Calculated properties

- trigonal Mg3Sb2: DFT (PBEsol) entropy at 298.15 K 185.55 J/(mol K) [experimental value: standard entropy = 31.15 cal/(mol K) (α, 298 K)]
- Nb2Fe2SbAs in P-4m2: DFT (PBEsol) linear CTE α_avg (300 K) 6.577 ppm/°C, mean Gruneisen parameter ⟨γ⟩ (300 K) 1.627, C_p(300 K) 137.28 J/(mol K), entropy at 298.15 K 159.66 J/(mol K)
- BaB2C6 in P6/mmm: PBEsol, harmonic, at constant volume constant-volume heat capacity at 298 K (PBEsol, harmonic approximation) 101.7 J/(mol K)
- ErMg3 in Fm-3m: PBEsol, harmonic top-to-bottom frequency ratio of the lowest-lying gap in the PBEsol phonon spectrum (1 when there is no gap) 1.65, ZPE (PBEsol) 30.6 meV per atom, PBEsol vibrational entropy S_vib at 298 K 138.8 J/(mol K)
- Sr2Ge2F in C2/m: PET-MAD, harmonic, on a structure that the potential relaxed and DFT didn't first phononic band gap edge ratio from a machine-learned interatomic potential (upper/lower, 1 when there is no gap) 1.07, ZPE (MLIP) 27.0 meV per atom, harmonic lattice entropy at 298 K from ML force field phonons 185.0 J/(mol K)
- HoPd4Ge3 in P4/mmm: a learned potential, quasi-harmonic to first order, at constant pressure, on a structure that the potential relaxed and DFT didn't C_p at room temperature (MLIP) 195.2 J/(mol K)
- NaAlSeS in Ima2, element: Na: PBEsol, harmonic, at constant volume constant-volume heat capacity at 298 K (PBEsol, harmonic approximation) 90.8 J/(mol K)
- La7Lu in Fm-3m: PBEsol, harmonic top-to-bottom frequency ratio of the lowest-lying gap in the PBEsol phonon spectrum (1 when there is no gap) 1, ZPE (PBEsol) 11.5 meV per atom, PBEsol vibrational entropy S_vib at 298 K 448.0 J/(mol K)
- Zr2Cu6P5 in R-3m: PET-MAD corrected by r2SCAN, by thermodynamic integration melting temperature 1516 K, heat of fusion by a potential corrected by DFT 269 kJ/mol, solid-to-liquid volume change predicted by a DFT-corrected ML potential 3.3 %
- Na2PdTe in Cmcm, element: Na: PET-OMAD, harmonic (on a structure that the potential relaxed and DFT didn't) first phononic band gap edge ratio from a machine-learned interatomic potential (upper/lower, 1 when there is no gap) 1, ZPE (MLIP) 21.8 meV per atom, harmonic lattice entropy at 298 K from ML force field phonons 171.2 J/(mol K), harmonic phonon heat capacity at 298 K calculated with a machine-learned potential 96.8 J/(mol K), MLIP-predicted mean sodium phonon frequency 133 cm^-1, √⟨u²⟩ per Cartesian direction for Na at T = 298 K (machine-learned force field) 0.176 Å
- HfTe in P-6m2, element: Te: PBEsol, harmonic, at constant volume constant-volume heat capacity at 298 K (PBEsol, harmonic approximation) 48.0 J/(mol K)
- 4H-Ag in P63/mmc, relaxed from P63/mmc: DFT (PBEsol) lowest optical phonon frequency at Γ (imaginary shown as negative) 52.91 cm^-1, linear CTE α_avg (300 K) 17.03 ppm/°C, CTE perpendicular to c at room temperature 17.62 ppm/°C, c-axis coefficient of thermal expansion (CTE) at room temperature 15.85 ppm/°C, mean Gruneisen parameter ⟨γ⟩ (300 K) 2.466, C_p(300 K) 25.39 J/(mol K) [experimental value: Ag (Fm-3m): linear thermal expansion coefficient = 19.7 10⁻⁶/K, linear thermal expansion coefficient = 19 10⁻⁶/K (at STP), linear thermal expansion coefficient = 18.9 10⁻⁶/K (293 K), Grüneisen parameter = 2.4 (300 K, nominal value), heat capacity = 25.2 J/(mol K) (298 K)]
- HoAgCdZn in F-43m: PBEsol, quasi-harmonic to first order, at constant pressure, with the electrons' part, if any C_p at room temperature (PBEsol) 101.6 J/(mol K)
- Hf6Sn2B in P-62m, element: Sn: PBEsol, harmonic, at constant volume constant-volume heat capacity at 298 K (PBEsol, harmonic approximation) 210.6 J/(mol K)
- YTiNbO6 in P21/c: a learned potential, harmonic, on a structure that the potential relaxed and DFT didn't first phononic band gap edge ratio from a machine-learned interatomic potential (upper/lower, 1 when there is no gap) 1.05, ZPE (MLIP) 71.3 meV per atom, harmonic lattice entropy at 298 K from ML force field phonons 152.1 J/(mol K)
- Y3Pd4Ag4Sb4 in P-43m: a learned potential, quasi-harmonic to first order, at constant pressure, on a structure that the potential relaxed and DFT didn't C_p at room temperature (MLIP) 372 J/(mol K)
- BaBOF3 in Cc: a learned potential, harmonic, at constant volume, on a structure that the potential relaxed and DFT didn't harmonic phonon heat capacity at 298 K calculated with a machine-learned potential 106.2 J/(mol K)
- TiRe in Pm-3m: PET-OMAD-S (machine-learned potential) linear CTE α_avg (300 K) 6.503 ppm/°C, mean Gruneisen parameter ⟨γ⟩ (300 K) 1.657, C_p(300 K) 46.38 J/(mol K), entropy at 298.15 K 59.72 J/(mol K)
- zinc-blende ZnSe in F-43m: DFT (PBEsol) linear CTE α_avg (300 K) 7.436 ppm/°C, mean Gruneisen parameter ⟨γ⟩ (300 K) 0.834, C_p(300 K) 47.54 J/(mol K), entropy at 298.15 K 72.28 J/(mol K) [experimental value: linear thermal expansion coefficient = 7.7 10⁻⁶/K (Kodak Irtran 4), Grüneisen parameter = 0.75 (high-temperature value, thermal expansion), heat capacity = 49 J/(mol K) (polycrystal, CVD), standard entropy = 68.1 J/(mol K) (α, 298.15 K, Knudsen effusion)]
- CaSe in P63/mmc: PET-OMAD-S (machine-learned potential) entropy at 298.15 K 72.76 J/(mol K) [experimental value: CaSe (B1, Fm-3m): standard entropy = 67 J/(mol K) (298.15 K)]
- OsSbP in P21/c, element: Sb: a learned potential, harmonic, on a structure that the potential relaxed and DFT didn't first phononic band gap edge ratio from a machine-learned interatomic potential (upper/lower, 1 when there is no gap) 1.03, ZPE (MLIP) 41.8 meV per atom, harmonic lattice entropy at 298 K from ML force field phonons 81.6 J/(mol K), MLIP-predicted mean antimony phonon frequency 172 cm^-1, √⟨u²⟩ per Cartesian direction for Sb at T = 298 K (machine-learned force field) 0.057 Å
- K2Sn2O3 in R32, element: K: r2SCAN, harmonic upper edge divided by lower edge of the lowest-frequency gap in the r2SCAN phonon spectrum (set to 1 without a gap) 1.79, DFT-r2SCAN zero point energy 40.0 meV per atom, S_vib(298 K, r2SCAN) 235.9 J/(mol K), K phonon band center from r2SCAN 117 cm^-1, average force constant of the K atoms from the r2SCAN meta-GGA 34 N/m
- BaTa2O6 in Fm-3m: PET-OMAD, quasi-harmonic to first order, at constant pressure (on a structure that the potential relaxed and DFT didn't) C_p at room temperature (MLIP) 180.0 J/(mol K)
- Rb3VO8 in I-42m: DFT (PBEsol) lowest optical phonon frequency at Γ (imaginary shown as negative) 37.94 cm^-1, relative permittivity ε_r (electronic contribution, averaged over directions) 2.995, linear CTE α_avg (300 K) 36.33 ppm/°C, mean Gruneisen parameter ⟨γ⟩ (300 K) 1.698, C_p(300 K) 252.4 J/(mol K), entropy at 298.15 K 332.3 J/(mol K)
- BeZnSn2As4 in I-4: PET-OMAD, harmonic (on a structure that the potential relaxed and DFT didn't) first phononic band gap edge ratio from a machine-learned interatomic potential (upper/lower, 1 when there is no gap) 1.88, ZPE (MLIP) 35.7 meV per atom, harmonic lattice entropy at 298 K from ML force field phonons 268.8 J/(mol K), harmonic phonon heat capacity at 298 K calculated with a machine-learned potential 181.6 J/(mol K)
- ZnSi(OH)6 in R3: r2SCAN+rVV10, harmonic, at constant volume harmonic vibrational heat capacity at 298 K calculated with r2SCAN 176 J/(mol K)
- L12 ZrAl3: DFT (PBEsol) lowest optical phonon frequency at Γ (imaginary shown as negative) 214.9 cm^-1, linear CTE α_avg (300 K) 11.23 ppm/°C, mean Gruneisen parameter ⟨γ⟩ (300 K) 1.651, C_p(300 K) 92.16 J/(mol K), entropy at 298.15 K 100.20 J/(mol K) [experimental value: ZrAl3 (tetragonal, I4/mmm): linear thermal expansion coefficient = 12.1 10⁻⁶/K]
- RbBaAs in F-43m, element: Ba: PBEsol, harmonic top-to-bottom frequency ratio of the lowest-lying gap in the PBEsol phonon spectrum (1 when there is no gap) 1, ZPE (PBEsol) 15.4 meV per atom, PBEsol vibrational entropy S_vib at 298 K 150.0 J/(mol K), constant-volume heat capacity at 298 K (PBEsol, harmonic approximation) 73.8 J/(mol K), mean vibration frequency ⟨ω⟩ of barium atoms with the PBEsol functional 67 cm^-1, single-axis r.m.s. vibration amplitude of barium at 298 K calculated with the PBEsol functional 0.138 Å
- CdHgS2 in P-4m2: PET-OMAD-S (machine-learned potential) lowest optical phonon frequency at Γ (imaginary shown as negative) 33.43 cm^-1, linear CTE α_avg (300 K) 2.945 ppm/°C, mean Gruneisen parameter ⟨γ⟩ (300 K) 0.338, C_p(300 K) 93.48 J/(mol K), entropy at 298.15 K 162.04 J/(mol K)
- smithsonite (ZnCO3) in R-3c, at 10 GPa: DFT (PBEsol) lowest optical phonon frequency at Γ (imaginary shown as negative) 143.9 cm^-1, linear CTE α_avg (300 K) 6.990 ppm/°C, mean Gruneisen parameter ⟨γ⟩ (300 K) 1.238, C_p(300 K) 77.05 J/(mol K), entropy at 298.15 K 73.95 J/(mol K) [experimental value: ZnCO3 (R-3c) at ambient pressure: heat capacity = 79.7 J/(mol K) (298 K); ZnCO3 (calcite type, R-3c) at ambient pressure: linear thermal expansion coefficient = 23.51 10⁻⁶/K (along c, 298 K); ZnCO3 (smithsonite, R-3c) at ambient pressure: standard entropy = 82.4 J/(mol K) (298 K)]
- D022 TaAl3: DFT (PBEsol) linear CTE α_avg (300 K) 8.786 ppm/°C, mean Gruneisen parameter ⟨γ⟩ (300 K) 1.564, C_p(300 K) 89.28 J/(mol K), entropy at 298.15 K 96.16 J/(mol K) [experimental value: linear thermal expansion coefficient = 11.7 10⁻⁶/K]
- TaN in P63/mmc: DFT (PBEsol) lowest optical phonon frequency at Γ (imaginary shown as negative) 121.5 cm^-1, linear CTE α_avg (300 K) 4.648 ppm/°C, CTE perpendicular to c at room temperature 6.032 ppm/°C, c-axis coefficient of thermal expansion (CTE) at room temperature 1.879 ppm/°C, mean Gruneisen parameter ⟨γ⟩ (300 K) 1.696, C_p(300 K) 38.06 J/(mol K) [experimental value: TaN (hcp): linear thermal expansion coefficient = 3.6 10⁻⁶/K; TaN (hexagonal): heat capacity = 40.6 J/(mol K) (298 K); TaN (phase not stated): linear thermal expansion coefficient = 3.6 10⁻⁶/K (300 to 973 K)]